First-principles data

## monolayer SnSe2 on 1T-TaS2
r2SCAN+rVV10 results
unrelaxed W_sep: 0.262 J m-2
interlayer distance: 3.288 Å
contact work function: 5.175 eV

## C19H14ClCuN3O (P-1, no. 2)
r2SCAN+rVV10 results
avg. Bader charge (N): -0.88 e
avg. Bader charge (H): 0.07 e
avg. Bader charge (Cu): 1.08 e
avg. Bader charge (C): 0.12 e
avg. Bader charge (O): -1.16 e
avg. Bader charge (Cl): -0.64 e

## RuAl(110)/SrSb2O6(10-11) interface
r2SCAN+rVV10 with HSE06 band edges results
remark: this method failed a lab check: a barrier's change between two metals on one substrate
n-type Schottky barrier height: 0.43 eV
p-type Schottky barrier height: 4.43 eV

## Nb6IrPt (Pm-3, no. 200)
r2SCAN results
shear modulus G: 97.3 GPa
Young's modulus: 255 GPa
Poisson's ratio (μ): 0.31
density: 11.4 g/cm3
hydrostatic bulk modulus: 225 GPa
elastic anisotropy index Aᵁ: 0.44

## KBiMgS3 (P21/m, no. 11)
HSE06 results
calculated E_gap: 2.77 eV

## YAsS (Pnma, no. 62)
r2SCAN results
electronic density of states at the Fermi level N(EF): 0.005 per eV per atom

## massicot (lead monoxide), Ag_Pb defect
r2SCAN+rVV10, against HSE06's band edges results
donor energy level below the bottom of the conduction band: 2.12 eV
acceptor energy level EA measured from the top of the valence band: 0.99 eV
depth of the deepest CTL from the closest band edge: 0.99 eV
photon energy ħω_max at the maximum of the defect emission band: 1.02 eV
defect capture barrier Eb (classical): 0.28 eV

## CaNb2O3(PO4)2 (C2/c), at 600 K
r2SCAN results
median free path ℓ of the phonons that carry heat: 3.1 nm
median vg (heat carriers): 3.1 km/s
median lifetime of heat-carrying phonons: 1.2 ps

## In0.4375Al0.375Ga0.1875Sb/In0.875Ga0.125As0.25Sb0.75 on InAs0.4375Sb0.5625(001)
HSE06+SOC results
remark: a layer has next to no gap
conduction band offset ΔEc (positive if lower in In0.4375Al0.375Ga0.1875Sb): -0.699 eV
valence band offset ΔEv (positive if lower in In0.875Ga0.125As0.25Sb0.75): -0.080 eV
calculated band gap Eg of In0.4375Al0.375Ga0.1875Sb: 0.750 eV
calculated band gap Eg of In0.875Ga0.125As0.25Sb0.75: -0.029 eV

## BaPtAuAs2 (P4/nmm, no. 129)
r2SCAN results
Vzz at the Ba nucleus: -0.71 ×10²¹ V/m²
EFG asymmetry (Ba): 0.00
absolute value of the nuclear quadrupole coupling constant of barium: 4.04 MHz
highest pure quadrupole resonance frequency of barium: 2.02 MHz

## K2BeSnSe4 (I-4)
r2SCAN+rVV10 results
Vzz at the Se nucleus: 30.8 ×10²¹ V/m²
EFG asymmetry (Se): 0.27

## TlSe-type thallium indium ditelluride, on the r2SCAN+rVV10 structure
an optimally tuned hybrid with spin-orbit coupling results
calculated E_gap: 0.87 eV
observed: band gap 0.86 eV (indirect)

## Ca3Ag3Al (C2/m)
r2SCAN results
Vzz at the Al nucleus: 1.64 ×10²¹ V/m²
EFG asymmetry (Al): 0.28
absolute value of the nuclear quadrupole coupling constant of aluminum: 5.83 MHz
highest pure quadrupole resonance frequency of aluminum: 1.72 MHz

## RbNa2Ge2Br7 (Imm2, no. 44)
r2SCAN+rVV10 results
hull distance: 24 meV/atom
cohesive energy: 3.01 eV atom⁻¹
density: 3.84 g/cm3

## C14H14Cu2I2N4 (C2/c, no. 15)
r2SCAN+rVV10 results
avg. Bader charge (Cu): 0.57 e
avg. Bader charge (C): 0.22 e
avg. Bader charge (N): -1.07 e
avg. Bader charge (H): 0.07 e
avg. Bader charge (I): -0.49 e

## NiPtHfO6 (P42nm)
r2SCAN+U results
average on-site IFC (Ni): 204 N/m
average on-site IFC (Pt): 732 N/m
average on-site IFC (Hf): 232 N/m
average on-site IFC (O): 215 N/m

## Ni2FeGa (Fm-3m)
r2SCAN results
interband part of Im ε(ω) at a photon energy of 3 eV: 10
interband part of Im ε(ω) at a photon energy of 5 eV: 6.8

## LaY2W2N7 (Cmc21, no. 36), (001) facet
r2SCAN results
surface formation energy: 1.35 J m-2

## half-Heusler TiRhSb, mobile holes (h⁺)
r2SCAN+SOC results
remark: The undoped crystal's own electrons and holes change the coefficient by 10 μV/K or more up to 10¹⁹ per cm³ at 900 K, and the second set's often at heavier doping and lower temperature too. Those values hang on the gap, and on giving electrons and holes the same relaxation time
largest ratio of power factor to scattering time at 300 K: 15 ×10¹⁰ W/(m K² s)
largest ratio of power factor to scattering time at 600 K: 48 ×10¹⁰ W/(m K² s)
largest ratio of power factor to scattering time at 900 K: 87 ×10¹⁰ W/(m K² s)

## CsRbPdS2 (Imm2, no. 44)
r2SCAN+rVV10 results
NN Pd–S separation: 2.39 Å
NN Cs–S separation: 3.42 Å
NN Rb–S separation: 3.44 Å

## ordered SrCd0.5Zn0.5OS (P3m1, no. 156)
r2SCAN results
mass-specific isochoric heat capacity at 298 K: 0.397 J/g·K

## Fe3Co7 (C2/m, no. 12), (010) facet
r2SCAN+rVV10 results
work function φ: 4.93 eV

## MgPuI6 (P-31m)
r2SCAN+rVV10 results
magnetic moment: 0.00 μB per atom

## LiAgGeO3 (Pnma, no. 62)
r2SCAN results
NN Ge–O separation: 1.80 Å
NN Li–O separation: 1.87 Å
NN Ag–O separation: 2.12 Å

## NdTaO4 (neodymium tantalate) (P2/c, no. 13)
r2SCAN results
compression modulus: 159 GPa

## Ti5Ru4In (P4/mmm, no. 123)
r2SCAN results
electronic density of states at the Fermi level N(EF): 0.26 per eV per atom

## NbAg2Au (I4/mmm, no. 139)
MACE-MPA-0 (machine-learned potential) results
remark: doubtful: it relaxed to a cell whose proportions differ from the given one's by over 8%
compression modulus: 128 GPa

## D03 trimanganese silicide
PBEsol results
remark: doubtful
lattice constant a: 5.564 Å
observed: a = 5.726 Å (DO3, powder, X-ray diffraction)

## ScFe2B2C (I4/mmm, no. 139)
r2SCAN results
interband part of Im ε(ω) at a photon energy of 0.5 eV: 39
interband part of Im ε(ω) at a photon energy of 0.75 eV: 38
interband part of Im ε(ω) at a photon energy of 1 eV: 35
interband part of Im ε(ω) at a photon energy of 1.25 eV: 31
interband part of Im ε(ω) at a photon energy of 1.5 eV: 30
interband part of Im ε(ω) at a photon energy of 2 eV: 22

## Ca8Sb5Br (I-4), 121Sb Mössbauer spectrum
r2SCAN+rVV10 results
average isomer shift relative to InSb: 1.56 mm/s

## Ag2ZnSiSSe3 (Cm, no. 8), +2.4% biaxial strain in the (001) plane
r2SCAN results
first-shell Se bond distance (max.): 2.714 Å
out-of-plane strain ε⊥ for the (001) orientation: -2.326 %

## NaNiO2 (P21/c), +4.5% shear strain between [100] and [010]
vdW-DF-C09 results
magnetic moment: 0.25 μB per atom